1. Ti5Si2N3 [Immm]: r2SCAN meta-GGA unit cell volume (20 atoms) 243.0 Å³
2. RuAl2 [Pnma, #62]: optB88-vdW unit cell volume 171.1 Å³, number of atoms in the cell 12
3. LaCu2 [P6/mmm, #191]: r2SCAN meta-GGA unit cell volume (Z = 1) 61.83 Å³
4. BaMn2CmO6 [P4/mmm]: r2SCAN meta-GGA unit cell volume 116.9 Å³, number of atoms in the cell 10, volume per atom 11.69 Å³
5. ZrCdNAs [R-3m, #166]: PET-OMat-S (machine-learned potential) unit cell volume (hexagonal axes) 436.8 Å³, number of formula units Z 6, volume per atom 18.20 Å³
6. Y2HfS5 [Pnma]: r²SCAN+rVV10 unit cell volume 640.6 Å³, number of formula units Z 4
7. KLaHf2O6 [Amm2]: MACE-MPA-0 (machine-learned potential) unit cell volume (Z = 2) 282.3 Å³, volume per atom 14.11 Å³
8. CsCl-type KI: DFT-LDA unit cell volume (2 atoms) 70.33 Å³
9. SnSiO4 [F-43m, #216]: r2SCAN meta-GGA unit cell volume (24 atoms) 532.9 Å³
10. BaNbPO2 [P4/mmm, #123]: r2SCAN meta-GGA unit cell volume 86.49 Å³, number of atoms in the cell 5
11. In2NAs [R3m, #160]: PET-OMAD-S (machine-learned potential) unit cell volume (hexagonal axes) 256.0 Å³, number of atoms in the cell 12
12. Re2AgB3 [P-3m1, #164]: r²SCAN+rVV10 unit cell volume (36 atoms) 389.9 Å³
13. VPtSe2Te2 [Cm, #8]: PBE+D3(BJ) unit cell volume (12 atoms) 261.1 Å³
14. SrIr2Ge2 [Fmmm, #69]: DFT-LDA unit cell volume 363.4 Å³, number of formula units Z 4
15. Sr2Rh4Ge3Sb [P-4m2, #115]: r2SCAN meta-GGA unit cell volume (10 atoms) 195.1 Å³
16. TaPt [P4/mmm, #123]: MS0 unit cell volume (2 atoms) 31.38 Å³